Simulation summary

With r2SCAN+rVV10, we obtain for C9H6N2OS2 [P-1] an electron effective mass mn* (density of states) of 4.0 m0, a Nc at 300 K of 2e+20 cm⁻³, a ΔE to next CB of 0.16 eV, a hole eff. mass of 7.5 m0, a hole DOS mass mdh of 6.8 m0 and a 300 K effective density of valence-band states NV of 4.5e+20 cm⁻³. With r2SCAN, we obtain for BaSrBiSbO6 [#216] an electron effective mass mn* (density of states) of 0.86 m0, a Nc at 300 K of 2e+19 cm⁻³, a ΔE to next CB of 2.42 eV, a hole eff. mass of 0.66 m0, a hole DOS mass mdh of 2.5 m0 and a 300 K effective density of valence-band states NV of 1e+20 cm⁻³. Calculations on RbNaSeO4 [P63] with r2SCAN yield an electron effective mass mn* (density of states) of 0.56 m0, a Nc at 300 K of 1e+19 cm⁻³, a ΔE to next CB of 1.12 eV, a hole eff. mass of 12 m0, a hole DOS mass mdh of 22 m0 and a 300 K effective density of valence-band states NV of 2.5e+21 cm⁻³. With r2SCAN+rVV10, we obtain for Fr2AgCmBr6 [#225] an electron effective mass mn* (density of states) of 21 m0, a Nc at 300 K of 2.4e+21 cm⁻³, an energy separation to the next conduction band of the same spin of 0.11 eV, a hole eff. mass of 0.65 m0, a hole DOS mass mdh of 2.0 m0 and a 300 K effective density of valence-band states NV of 7.3e+19 cm⁻³.